Calculated properties

| crystal | symmetry | functional | result |
|---|---|---|---|
| Ca3AgIn2 | P4/mmm | DFT-r2SCAN | unit-cell volume 163.3 Å³; number of atoms in the cell 6 |
| orthorhombic magnesium scandium oxide (MgSc2O4) | No. 64 | DFT-r2SCAN | conventional cell volume (28 atoms) 318.1 Å³; volume per atom 11.36 Å³ |
| hexagonal Sc-Pd-Al compound ScPd2Al | No. 194 | DFT-r2SCAN | cell volume V (Z = 2) 135.8 Å³; volume per atom 16.98 Å³ |
| hexagonal strontium platinum antimonide (SrPtSb) | No. 187 | DFT-r2SCAN | unit cell volume 81.03 Å³; number of formula units Z 1 |